hexagonal Ca₃RuIn₃Sn₂ (P-62m) by DFT-r2SCAN -> cell volume V 226.7 Å³, number of atoms in the cell 9
orthorhombic K₄Na₂Hg₃PbSn₂ (Cmcm) by r²SCAN+rVV10 -> unit cell volume 1572 Å³, number of atoms in the cell 48
tetragonal TbRhIn₅ (P4/mmm) by DFT-r2SCAN -> volume of the unit cell (Z = 1) 159.4 Å³
cubic Li₈Ag₄Bi₃Sb (P-43m) by DFT-r2SCAN -> volume of the conventional unit cell (Z = 1) 307.2 Å³
rhombohedral MgPb (R-3m) by DFT-PBE -> conventional cell volume (hexagonal axes, 6 atoms) 161.6 Å³, volume per atom 26.94 Å³
TlBiCoCl6 (P312) by r²SCAN+U+rVV10 -> cell volume V (Z = 1) 266.7 Å³
Al4P3As (Amm2) by PET-OMat-S (machine-learned potential) -> cell volume 344.1 Å³, number of formula units Z 2
orthorhombic BaLaNi₂N₂ (Pmn2₁) by DFT-r2SCAN -> unit cell volume (Z = 2) 218.3 Å³
orthorhombic HfZr₂Zn (Cmcm) by DFT-r2SCAN -> conventional cell volume 333.6 Å³, number of atoms in the cell 16
monoclinic Y₂HfGeO₇ (Cm) by DFT-PBEsol -> volume of the conventional unit cell (Z = 2) 328.2 Å³, volume per atom 14.92 Å³
cubic PdBiSb (P2₁3) by DFT-r2SCAN -> cell volume (Z = 4) 294.4 Å³
orthorhombic Ca₂Pd₅PtAl₄ (Cmmm) by DFT-PBEsol -> volume of the conventional unit cell 418.3 Å³, number of atoms in the cell 24